Simulation summary

When RuCuLiBr6 (space group R3, no. 146) is calculated with DFT (LDA) (remark: another spin order may be lower), the total spin moment is 1.91 μB per formula unit.
When V2LaSr5O7N3 (space group P-1, no. 2) is calculated with DFT (r2SCAN), the total spin moment is 0.00 μB per formula unit.
We ran DFT (r2SCAN) on Hf4In2N3 (space group P-3m1, no. 164) and found that its total spin moment is 0.00 μB per formula unit.
When Mn6YAs4 (space group P-6m2, no. 187) is calculated with DFT (r2SCAN), the total spin moment is 0.8 μB per formula unit.
We ran DFT (r2SCAN) on Nb2Fe2Lu2Sr3As2N6S (space group I4mm, no. 107) and found that its total spin moment is 0.00 μB per formula unit.
When ZnSr2P2 (space group I4/mmm, no. 139) is calculated with DFT (r2SCAN), the total spin moment is 0.00 μB per formula unit.
We ran DFT (r2SCAN) on Ni2Co5Mn3 (space group P4/mmm, no. 123) (remark: not the ground state) and found that its total spin moment is 19.91 μB per formula unit.
When AlSc2 (space group P6_3/mmc, no. 194) is calculated with DFT (r2SCAN), the total spin moment is 0.8 μB per formula unit.